Crystal, Symmetry, System, Method, Remark, Magnetization M [μB/atom]
Fe2As, P4/nmm, -, DFT (r2SCAN), -, 1.84
NiFe4W, F-43m, -, DFT (r2SCAN), -, 1.29
Al2Co2Y, I4/mmm, -, DFT (r2SCAN), -, 0.00
ScMn3Bi4O12, C2, -, DFT (r2SCAN), the magnetic order is undecided, 0.60
AlNiFeTi, F-43m, "+4.5% biaxial strain in the (001) plane, other dimensions held", PBEsol+SOC, -, 0.20
IrNi3Co4, P2/m, -, PBEsol+SOC, -, 1.09
VTl3Cs3I8, R-3m, -, r2SCAN+U+rVV10, -, 0.00
NiOF3, C2/m, "-2.4% uniaxial strain along [010], other dimensions held", LDA+U, -, 0.40
Sn2Fe3Ti2, R3m, -, DFT (r2SCAN), -, 0.00
Sr2CrO3Cl, P4/nmm, -, r2SCAN+U, -, 0.00
Sr7LaPt2, R-3m, -, DFT (r2SCAN), -, 0.06
HfTl3S2, R3m, -, r2SCAN+rVV10, -, 0.00
vanadium(IV) telluride, P-6m2, -, hybrid DFT (HSE06), -, 0.33
GdTeCl, P4/nmm, -, rMS-RPBEl, -, 2.33
MnTiSb, P4/nmm, -, DFT (r2SCAN), -, 0.00
WAl6La4Sr4SiO24, Cmmm, -, DFT (r2SCAN), -, 0.00